OsReBaP2 (I-4m2) | r²SCAN | cell volume V 203.2 Å³ | number of atoms in the cell 10 | volume per atom 20.32 Å³